BiZnInS$_{4}$ in Imma, No. 74 by DFT (r2SCAN) → mean phonon frequency (Bi) 82 cm-1, mean phonon frequency (Zn) 125 cm-1, mean phonon frequency (In) 108 cm-1, mean phonon frequency (S) 225 cm-1